First-principles data

compound & space group & case & functional & remark & magnetic moment [μB/atom] \\
\hline
cubic Fr$_2$ZnF$_6$ & #225 & - & DFT (r2SCAN) & - & 0.00 \\
tetragonal Ta$_3$Nb$_4$Mn & #123 & - & DFT (r2SCAN) & - & 0.00 \\
orthorhombic CaAg$_2$Si & #63 & - & DFT (r2SCAN) & - & 0.00 \\
tetragonal Sm$_2$PbO & #129 & - & DFT (r2SCAN) & 4f moments left out & 0.00 \\
triclinic TiV$_5$ & #2 & - & DFT (r2SCAN) & - & 0.00 \\
tetragonal TaCoNi(100) surface & #107 & 6.2-Å-thick slab & DFT-PBEsol & - & 0.13 \\
tetragonal MgNiPt$_4$Ga$_2$ & #123 & - & DFT (r2SCAN) & - & 0.00 \\
orthorhombic SrNb$_2$F$_{11}$ & #72 & - & DFT (r2SCAN) & - & 0.07 \\
Tl3Bi2NpS6 & C2/m & - & r²SCAN+rVV10 & - & 0.00 \\
monoclinic BaFe(PO$_4$)$_2$ & #12 & - & r²SCAN+U & - & 0.33 \\
Y3O4 & Pnma & - & DFT (r2SCAN) & - & 0.00 \\
BaAg2SiO4 & I222 & - & DFT (r2SCAN) & - & 0.00 \\
tetragonal UGa$_3$ & #123 & - & PBEsol+SOC & not the ground state & 0.00 \\
trigonal PbPtCrO$_6$ & #163 & - & DFT (r2SCAN) & - & 0.00 \\
NaPbTe & P-3m1 & - & optB86b-vdW & - & 0.00 \\
MoCoP & Pnma & - & DFT (r2SCAN) & - & 0.05 \\